Calculated properties

[r2SCAN meta-GGA] InBi (#216): average linear CTE at 300 K = 4.370 ppm/K, Gruneisen gamma at 300 K = 0.451, isobaric heat capacity C_p at T = 300 K = 49.02 J/(mol K), S(298.15 K) = 100.88 J/(mol K) [experiment: InBi (P4/nmm): linear thermal expansion coefficient -86 10⁻⁶/K (along c, 300 K); InBi (B10 tetragonal, P4/nmm): Grüneisen parameter 0.6 (298 K, approximate value)]
[DFT (PBEsol)] half-Heusler ScPtSb: average linear CTE at 300 K = 8.595 ppm/K, Gruneisen gamma at 300 K = 1.738, isobaric heat capacity C_p at T = 300 K = 71.67 J/(mol K), S(298.15 K) = 103.20 J/(mol K)
[r2SCAN meta-GGA] Sc4P3S (#221): average linear CTE at 300 K = 9.782 ppm/K, Gruneisen gamma at 300 K = 1.547, isobaric heat capacity C_p at T = 300 K = 180.56 J/(mol K), S(298.15 K) = 187.76 J/(mol K)
[DFT (PBEsol)] Mg4Cu4Sn3Sb (#215): average linear CTE at 300 K = 15.60 ppm/K, Gruneisen gamma at 300 K = 1.684, isobaric heat capacity C_p at T = 300 K = 292.4 J/(mol K), S(298.15 K) = 410.4 J/(mol K)